crystal, space group, functional, superconducting transition temperature for μ* = 0.10 without 4f moments [K], superconducting transition temperature for μ* = 0.16 without 4f moments [K]
holmium diboride, P6/mmm, r²SCAN, 2.0, 0.35